Computed values

Fe2Ni9Pt (Cmmm), ε_[001] = +3%, uniaxial by DFT (PBEsol) => longest distance from Pt to its first shell of neighbours 2.553 Å, mean transverse strain -1.067 %